Simulation summary

r2SCAN, harmonic run on ZnBeO2 [I-42d, No. 122] finished: ratio of the lowest phonon gap's upper edge to its lower (1 if there is no gap) by r2SCAN = 1.14, zero-point energy by r2SCAN = 86.3 meV per atom, vibrational entropy at 298 K by r2SCAN = 56.4 J/(mol K)